Calculated properties

When WCr2BiO8 (No. 65) is calculated with r²SCAN+U (remark: has imaginary modes), the most imaginary phonon frequency is -296 cm^-1. When MoV2O8 (No. 35) is calculated with r²SCAN+rVV10 (remark: has imaginary modes), the most imaginary phonon frequency is -144 cm^-1, the upper limit of the phonon spectrum is 1088 cm^-1 and the highest zone-center longitudinal optical phonon frequency is 1070 cm^-1. We ran r²SCAN+rVV10 on AuN2Te (P-1) (remark: has imaginary modes) and found that its most imaginary phonon frequency is -39 cm^-1 and its upper limit of the phonon spectrum is 2396 cm^-1. We ran r²SCAN on SnNi2Zr2 (No. 127) (remark: has imaginary modes) and found that its most imaginary phonon frequency is -71 cm^-1 and its upper limit of the phonon spectrum is 251 cm^-1.